First-principles data

r2SCAN predicts that Li3SbSe3 (R3c) has a unit cell volume (hexagonal axes) of 966.0 Å³ and a number of atoms in the cell of 42.